Computed values

We ran HSE06 on NiCuAl2 in P3m1 and found that its lowest zone-centre optic mode frequency (negative when imaginary) is 92.48 cm-1.
When RbNpO2(CO3) in Pmn21 is calculated with r²SCAN, the effective density of states for holes at T = 300 K is 5.1e+20 cm^-3, the valence-band separation Ev1 − Ev2 within the VBM spin channel is 0.00 eV and the energy spacing ΔE between the α- and β-spin valence-band tops is 1.75 eV.
We ran PBEsol, with HSE06's band energies on BaZnO2 in P3121 and found that its acoustic-mode share of the resistance to electron transport, to the nearest 5 percent is 5 %, its electron transport relaxation time τe is 15 fs, its best-axis electron mobility from a full-matrix-element calculation is 72 cm²/(V s), its magnitude of the thermoelectric power α for electron doping of 10¹⁸ cm⁻³ within that model is 330 μV/K, its DOS effective mass m*d of electrons with HSE06 band energies is 0.39 m₀ and its relative contribution of acoustic modes to the resistivity of holes, to the nearest 5% is 5 %.
We ran r²SCAN on Co2Ni8Ir in C2/m and found that its Co magnetic moment is 2.05 Bohr magnetons and its Ir magnetic moment is 0.71 Bohr magnetons.